First-principles data

Compound; Symmetry; Case; Method; Result
InGaAl2P3As; Cm, no. 8; -; DFT-PBEsol; "lowest optical-branch frequency at the BZ center (negative for an imaginary mode) 88.87 cm^-1; average electronic part of the relative permittivity 9.985; mean long-wavelength refractive index 3.160"
MgAg2SiTe4; I-42m, no. 121; -; N12; lowest optical-branch frequency at the BZ center (negative for an imaginary mode) 36.14 cm^-1
MgCd2ZnO4; R3m, no. 160; +5.4% shear strain between [0001] and [11-20]; MACE-MPA-0 (machine-learned potential); lowest optical-branch frequency at the BZ center (negative for an imaginary mode) 28.34 cm^-1
K4AgCl5; R-3m, no. 166; -; SevenNet-l3i5 (machine-learned potential); lowest optical-branch frequency at the BZ center (negative for an imaginary mode) 32.66 cm^-1
Sr2BiSbO6; R-3, no. 148; -; DFT (r2SCAN); lowest optical-branch frequency at the BZ center (negative for an imaginary mode) 68.95 cm^-1
Hf2Ti2GeSi; P4mm, no. 99; -; DFT-PBEsol; lowest optical-branch frequency at the BZ center (negative for an imaginary mode) 102.6 cm^-1
MoRuNi2; I4/mmm, no. 139; -; DFT-PBEsol; "lowest optical-branch frequency at the BZ center (negative for an imaginary mode) 128.0 cm^-1; ab-plane electron-phonon resistivity at room temperature 35.94 micro-ohm cm; e-ph resistivity at room temperature (I ∥ c) 36.28 micro-ohm cm; electron-phonon mass enhancement parameter λ 0.919; conduction-electron mean free path at room temperature 2.172 nm"
AgTlGeCl6; P312, no. 149; -; DFT-PBEsol; lowest optical-branch frequency at the BZ center (negative for an imaginary mode) 11.66 cm^-1